HN4Ti3 (Cm) was studied in DFT-r2SCAN, where its cell volume (Z = 2) equals 149.3 Å³. Within DFT-r2SCAN, CaZrPI (R3m) is found to have a cell volume (hexagonal axes) of 308.0 Å³ and a number of atoms in the cell of 12. Within sX-LDA, CdI2-type palladium ditelluride is found to have a cell volume of 69.19 Å³ and a number of formula units Z of 1. Within DFT-r2SCAN, Al5In (P2/m) is found to have a cell volume (Z = 1) of 105.1 Å³. Within r2SCAN+rVV10, Mg2Sb2Yb (P-3m1) is found to have a cell volume of 137.4 Å³, a number of atoms in the cell of 5 and a volume per atom of 27.48 Å³. PdSc4O8 (Cmmm) was studied in r2SCAN+U+rVV10, where its cell volume (26 atoms) equals 279.5 Å³. Within PET-OMat-S (machine-learned potential), Ca6PtAg (Amm2) is found to have a cell volume (16 atoms) of 520.6 Å³ and a volume per atom of 32.54 Å³. β-lanthanum metal was studied in DFT-PBEsol, where its cell volume (4 atoms) equals 135.0 Å³. Within DFT-r2SCAN, Ag5AlZn4 (R-3m) is found to have a cell volume (hexagonal axes, Z = 3) of 467.7 Å³ and a volume per atom of 15.59 Å³. ordered Mg0.2Zn0.8S (Cmc21) was studied in DFT-r2SCAN, where its cell volume (40 atoms) equals 807.6 Å³ and its volume per atom equals 20.19 Å³. Within rev-vdW-DF2, ordered Sn1.5Si0.5C3 (R3m) is found to have a cell volume (hexagonal axes) of 399.6 Å³ and a number of atoms in the cell of 30. Within r2SCAN+rVV10, AlCs2RbSb2 (Ibam) is found to have a cell volume of 1005 Å³ and a number of formula units Z of 4. Within DFT-r2SCAN, CN2Si2Zn (I-4m2) is found to have a cell volume (Z = 2) of 123.0 Å³. Cl6CsI (R-3) was studied in rSCAN, where its cell volume (hexagonal axes) equals 749.8 Å³ and its number of atoms in the cell equals 24. GaRhSr (P4/nmm) was studied in MACE-MPA-0 (machine-learned potential), where its cell volume (6 atoms) equals 148.0 Å³. Within r2SCAN+rVV10, BaO2Rb2 (R-3m) is found to have a cell volume (hexagonal axes) of 374.7 Å³ and a number of atoms in the cell of 15. Within OFR2, HfAg (P4/nmm) is found to have a cell volume (4 atoms) of 75.52 Å³. Within HSE12s+SOC, CuHfPdSn2 (I-4m2) is found to have a cell volume (10 atoms) of 193.1 Å³. Within DFT-PBEsol, CsKO3Pb2 (C2) is found to have a cell volume of 675.6 Å³, a number of formula units Z of 4 and a volume per atom of 24.13 Å³. S5SeSn7Te (R3m) was studied in DFT-PBEsol, where its cell volume (hexagonal axes) equals 1049 Å³ and its number of atoms in the cell equals 42. Within BEEF-vdW, CdPbS2 (P4/mmm) is found to have a cell volume of 98.71 Å³, a number of formula units Z of 1 and a volume per atom of 24.68 Å³. Within AM05, GeNi4Si3 (R3) is found to have a cell volume (hexagonal axes) of 275.9 Å³ and a number of formula units Z of 3. dilithium oxide (Fddd) was studied in DFT-r2SCAN, where its cell volume equals 199.0 Å³ and its number of formula units Z equals 8. Within DFT-HSE06, Co6IrNi2Pt (Pm) is found to have a cell volume (10 atoms) of 127.0 Å³ and a volume per atom of 12.70 Å³.